We ran DFT-r2SCAN on monoclinic Cr2Rb3S6Sc in C2/m and found that its spontaneous magnetization is 0.26 T.